Simulation summary

crystal	space group	method	result
Na2Sb5O3(SCN)2F9	P-1, no. 2	DFT-HSE06	calculated direct band gap 4.13 eV; bandgap calculated with spin–orbit coupling (SOC) 4.01 eV; calculated E_g^dir (with SOC) 4.08 eV
Sc6C2I11	P-1	DFT-HSE06	calculated direct band gap 1.27 eV; bandgap calculated with spin–orbit coupling (SOC) 1.27 eV